With r2SCAN+rVV10, averaged at 300 K, we obtain for Ga2Se3O12 (R-3) a direction-averaged hole mass of 9.36 m_e.
With r2SCAN, averaged at 300 K, over all directions, we obtain for InGa2AlO6 (Cm) a direction-averaged hole mass of 3.39 m_e.